1. film of I4/mmm In (101) on Pm-3m BaSnO₃ (110), coincidence cell 3: r2SCAN+rVV10 minimum atom–atom distance between film and substrate 2.11 angstrom, interface dipole -0.625 eV